Simulation summary

fluorite-type PtSn$_{2}$ / rSCAN / unit cell volume (12 atoms) 272.2 Å³ / volume per atom 22.68 Å³
Cd1 Hg1 Se2 (space group R3m) / Stillinger-Weber (force field) / unit cell volume (hexagonal axes) 335.0 Å³ / number of formula units Z 3 / volume per atom 27.92 Å³
Al1 O3 V1 (space group R$\bar{3}$) / r2SCAN meta-GGA / unit cell volume (hexagonal axes, 30 atoms) 278.1 Å³
Mg2HfV2O6 (space group Pnma) / r2SCAN+U / unit cell volume 472.6 Å³ / number of formula units Z 4
In2 S1 Se1 (space group Pmn2$_{1}$) / DFT-LDA (remark: doubtful: it relaxed to a cell whose proportions differ from the given one's by over 8%) / unit cell volume 189.7 Å³ / number of formula units Z 2 / volume per atom 23.71 Å³
ordered In$_{0.6}$Al$_{0.4}$Sb (space group Cm) / r2SCAN meta-GGA / unit cell volume 654.6 Å³ / number of atoms in the cell 20
Bi2 O1 S2 (space group P4/nmm) / r2SCAN+D3(BJ) / unit cell volume (10 atoms) 216.6 Å³ / volume per atom 21.66 Å³
infinite-layer SrCuO2 (space group P4/mmm) / DFT (PBEsol) / unit cell volume (Z = 1) 52.02 Å³